{"compound": "BaCu2SnSe4", "space_group": "I222, No. 23", "method": "r2SCAN+rVV10 shifted to the HSE06 gap", "RI at 589 nm (along a)": 3.19, "refractive index along the b axis at 589 nm": 2.89, "n (E ∥ c, λ = 589 nm)": 2.86}